DFT results

r2SCAN+rVV10 run on WNaRbS₄ [P2₁/m] finished: calculated band gap = 2.02 eV
DFT (r2SCAN) run on CsCl-type iron monosilicide(100) surface, terminated by half a plane of Si over Fe finished: work function = 4.60 eV
r2SCAN+rVV10 shifted to the HSE06 gap run on InNdBa₂S₅ [Cmc2₁] (remark: 4f levels left out) finished: calculated onset above band gap = 0.14 eV, onset of direct absorption at 10 per μm = 3.70 eV, direct absorption at 589 nm = 0.00 per μm, efficiency of an ideal solar cell 0.5 μm thick by direct absorption = 8.7 %
r2SCAN+rVV10 run on SbTe2 [P-3m1] finished: reflectance (450 nm) = 64 %, reflectance (550 nm) = 55 %, reflectance (633 nm) = 44 %, reflectance (650 nm) = 41 %
DFT (r2SCAN) run on Al₃Mg₂Si₅ [P4/mmm] finished: magnetic moment = 0.00 μB per atom
DFT (r2SCAN) run on Sn₃La₅Sr [P6₃/mcm] finished: states at the Fermi level = 0.53 per eV per atom
r2SCAN with spin–orbit coupling run on TaAgRb₂S₄ [Fddd] finished: valence spin splitting = 0.00 meV, valence spin splitting coefficient α = 0.00 eV Å, conduction spin splitting = 0.00 meV, conduction spin splitting coefficient α = 0.00 eV Å
r2SCAN+rVV10 run on NbIBr₃ [Immm] finished: distance to the next valence band = 0.00 eV
DFT (r2SCAN) run on Al₃CrV₁₂ [Pmmm] finished: log moment slope with log volume = 3.79
DFT (r2SCAN) run on InZn₇La₂ [P-4m2] finished: elastic constant (C11) = 131 GPa, elastic constant (C12) = 30.7 GPa, elastic constant (C13) = 59.9 GPa, elastic constant (C33) = 105 GPa, elastic constant (C44) = 49.6 GPa, elastic constant (C66) = 31.2 GPa
DFT (r2SCAN) run on Pu₂MgO₈ [C2/m] finished: electron effective mass = 3.00 electron masses
DFT (r2SCAN) run on SrB2O4 [P21/c], at 600 K finished: lattice thermal conductivity (a) = 3.1 W/(m K), lattice thermal conductivity (b) = 4.6 W/(m K), lattice thermal conductivity (c) = 6.0 W/(m K)
r2SCAN+rVV10 run on Ho₃AsSeS [P6₃mc] finished: formation energy = -2.08 eV per atom
hybrid DFT (HSE06) run on LuSeO₃F [P2₁/m], Cl at the O position, 2e (0.08, 0.25, 0.47) finished: transition level above valence band (+1/0) = 2.34 eV, transition level below conduction band (+1/0) = 3.08 eV, transition level above valence band (0/-1) = 3.29 eV, transition level below conduction band (0/-1) = 2.12 eV
r2SCAN+rVV10 run on TmCeTl₂Se₄ [P2/m] finished: electron density of states mass = 6.9 m_e, effective density of conduction states at 300 K = 4.5e+20 per cm³, distance to the next conduction band of its spin = 0.00 eV, distance to the conduction bottom of the other spin = 0.15 eV, hole density of states mass = 14 m_e, effective density of valence states at 300 K = 1.3e+21 per cm³
DFT (r2SCAN) run on Al₃Ti₁₀Sb₃ [P-62m] finished: elastic constant (C11) = 211 GPa, elastic constant (C12) = 116 GPa, elastic constant (C13) = 50.4 GPa, elastic constant (C33) = 229 GPa, elastic constant (C44) = 62.8 GPa
DFT (r2SCAN) run on Ru₂Pu₂CP₂ [C2/m] finished: states at the Fermi level = 0.61 per eV per atom
DFT (r2SCAN) run on Al₂AuRu [P4/mmm] finished: reflectance (450 nm) = 35 %, reflectance (550 nm) = 47 %, reflectance (633 nm) = 56 %, reflectance (650 nm) = 56 %
DFT (r2SCAN) run on Co₃FeSc₄, thin (100)-oriented layer, approximately 9 Å thick, {110} in cubic notation, with ruthenium replacing the outermost cobalt finished: magnetic moment = 0.37 μB per atom
DFT (r2SCAN) run on Pt₃NbTi₂(001) surface [Imma], 5.9 Å thick film finished: density of states within about 0.2 eV of the Fermi level = 0.812 states/eV per atom, spin polarisation near the Fermi level = 1.70 %, largest spin moment on one atom = 0.942 μB
r2SCAN+rVV10 run on LaRh₂(110)/Th₃Sb₄(110) interface finished: shortest distance across = 2.59 Å, interface dipole = -0.54 eV
r2SCAN with HSE06 band edges run on pyrite-type MgSe₂, Br at the Se position finished: unpaired electrons (charge +1) = 0.00, unpaired electrons (charge 0) = 1, unpaired electrons (charge -1) = 0.00
DFT (r2SCAN) run on alpha-dibismuth trimolybdenum dodecaoxide finished: rms displacement at 298 K (Bi, a) = 0.091 Å, rms displacement at 298 K (Bi, b) = 0.098 Å, rms displacement at 298 K (Bi, c) = 0.086 Å, rms displacement at 298 K (Mo, a) = 0.086 Å, rms displacement at 298 K (Mo, b) = 0.077 Å, rms displacement at 298 K (Mo, c) = 0.100 Å
DFT (r2SCAN) run on Sn₃InMg₁₂ [P4/mmm] finished: mean Bader charge (Mg) = 1.18 e, mean Bader charge (In) = -3.53 e, mean Bader charge (Sn) = -3.56 e